Simulation summary

Crystal  Symmetry  System  Theory  Remark  Result
Nb2Ru  I4/mmm  -  HSE06 hybrid DFT  -  atomic volume 16.3 A^3/atom
Ca2Sc3Ge4  Pnma  -  r2SCAN meta-GGA  -  atomic volume 21.7 A^3/atom
K2PbP4O12  I-4  -  r2SCAN meta-GGA  -  static εr 9.6
Ca5Ga2N4  Cmce  temperature: 600 K  r2SCAN meta-GGA  metallic, and in good metals electrons carry most of the heat; the lattice part leaves out scattering by electrons, so may be too high  κph 2.4 W/(m·K); monoisotopic lattice thermal conductivity 2.5 W/(m·K); lattice thermal conductivity at a crystallite size of 100 nm 1.9 W/(m·K); thermal diffusivity α (lattice only) 1.1 mm²/s; CV 2.27 MJ/(m³ K); Cv-weighted anharmonic phonon linewidth as % of frequency 4.1